{"compound": "indium aluminum oxide (In₃AlO₆)", "space_group": "R3̄", "system": "holes in the valence band", "method": "r²SCAN with spin–orbit coupling", "Seebeck coefficient at 300 K (doping 1e+18 per cm³) [μV/K]": 764, "Seebeck coefficient at 300 K (doping 1e+19 per cm³) [μV/K]": 566, "Seebeck coefficient at 300 K (doping 1e+20 per cm³) [μV/K]": 367, "Seebeck coefficient at 300 K (doping 1e+21 per cm³) [μV/K]": 168}
{"compound": "intermetallic BaMg₂AgIn", "space_group": "I4mm", "method": "LDA", "volume [Å³ per atom]": 26.2}